r2SCAN meta-GGA run on Cs3NaTc2O8 in C2/m finished: cell volume = 565.9 Å³, number of atoms in the cell = 28
GGA-PBEsol run on orthorhombic InAl₃As₄ in Amm2 finished: cell volume = 386.2 Å³, number of formula units Z = 2
PET-OMat-S (machine-learned potential) run on monoclinic Cs₃LaY₂S₆ in Cm finished: cell volume = 736.2 Å³, number of formula units Z = 2, volume per atom = 30.67 Å³
r2SCAN meta-GGA run on tetragonal MnFe₅Si₂ in P4/mmm finished: cell volume (8 atoms) = 89.12 Å³, volume per atom = 11.14 Å³